{"formula": "VCrS4", "sg": "I-4", "case": "1 + 1 superlattice", "xc": "DFT (LDA)", "largest local spin magnetic moment μ_spin [μB]": 1.899}
{"formula": "In2O8SnV3", "sg": "#9", "xc": "PBE+U", "largest local spin magnetic moment μ_spin [μB]": 2.620}
{"formula": "HfVO4", "sg": "Cmmm", "case": "1 + 1 superlattice", "xc": "DFT-r2SCAN", "largest local spin magnetic moment μ_spin [μB]": 1.022}
{"formula": "VGeO4", "sg": "Cmmm", "case": "1 + 1 superlattice", "xc": "DFT-PBEsol", "largest local spin magnetic moment μ_spin [μB]": 0.916}
{"formula": "W2TaReS8", "sg": "P-6m2", "xc": "PBE+D3(BJ)", "remark": "doubtful", "largest local spin magnetic moment μ_spin [μB]": 0.412}
{"formula": "BiSbTe2", "sg": "#156", "case": "Mo on the Sb site (site 3 of 3), 1 in 9", "xc": "PBE+D3(BJ)", "largest local spin magnetic moment μ_spin [μB]": 2.081}
{"formula": "Br2MnO2Ti", "case": "nanosheet", "xc": "DFT-PBE", "largest local spin magnetic moment μ_spin [μB]": 4.682}
{"formula": "GeHfN4Sn2", "sg": "#8", "case": "Sb on the Ge site, 1 in 4", "xc": "DFT-PBE", "largest local spin magnetic moment μ_spin [μB]": 0.133}
{"formula": "AgCrF6Rb2", "sg": "#225", "case": "-3% uniaxial strain along [110]", "xc": "DFT (LDA)", "largest local spin magnetic moment μ_spin [μB]": 2.988}
{"formula": "MnNiAs2O6", "sg": "R3m", "xc": "rSCAN", "largest local spin magnetic moment μ_spin [μB]": 3.015}
{"formula": "Cl6NiRb2Zn", "sg": "#164", "xc": "DFT (LDA)", "largest local spin magnetic moment μ_spin [μB]": 1.417}
{"formula": "cobalt carbonate", "sg": "#167", "xc": "DFT-PBE", "remark": "not the ground state", "largest local spin magnetic moment μ_spin [μB]": 2.533}
{"formula": "Ga5In3Sb8", "sg": "#6", "case": "neutral Sb monovacancy (site 6 of 8), 32-atom cell", "xc": "DFT-HSE06", "largest local spin magnetic moment μ_spin [μB]": 0.079}
{"formula": "F8MgV2", "sg": "#139", "xc": "PBE+U", "largest local spin magnetic moment μ_spin [μB]": 1.930}
{"formula": "Mn3B3C", "sg": "P63/mmc", "xc": "DFT-PBE", "largest local spin magnetic moment μ_spin [μB]": 1.880}
{"formula": "NiClBr", "sg": "R3m", "case": "sheet, 2 layers", "xc": "DFT-r2SCAN", "largest local spin magnetic moment μ_spin [μB]": 1.533}
{"formula": "FeIr", "sg": "#166", "case": "-3% biaxial strain in the (0001) plane", "xc": "DFT-PBE", "largest local spin magnetic moment μ_spin [μB]": 2.456}
{"formula": "CuF2", "case": "sheet", "xc": "DFT-HSE06", "largest local spin magnetic moment μ_spin [μB]": 0.812}
{"formula": "BaCrNiO4", "sg": "#59", "xc": "PBE+U", "largest local spin magnetic moment μ_spin [μB]": 2.720}
{"formula": "zirconium dioxide", "sg": "#62", "case": "neutral Zr monovacancy, 24-atom cell", "xc": "DFT-PBEsol", "remark": "doubtful", "largest local spin magnetic moment μ_spin [μB]": 0.720}
{"formula": "SnGeS4", "sg": "I41/a", "case": "Al substituting for Ge, 1 in 10", "xc": "PBE0", "largest local spin magnetic moment μ_spin [μB]": 0.057}
{"formula": "Ba2LaNbO6", "sg": "#12", "case": "F on the O site (4-fold site), 16.7% F", "xc": "DFT-PBE", "remark": "doubtful", "largest local spin magnetic moment μ_spin [μB]": 0.376}
{"formula": "α-MnTe", "sg": "P63/mmc", "observed": "ordered moment = 5 μB (NiAs type, for Mn)", "xc": "DFT-r2SCAN", "largest local spin magnetic moment μ_spin [μB]": 4.377}
{"formula": "chromium(III) chloride", "case": "nanosheet, on the lattice of CrBr3", "xc": "DFT-PBE", "largest local spin magnetic moment μ_spin [μB]": 2.919}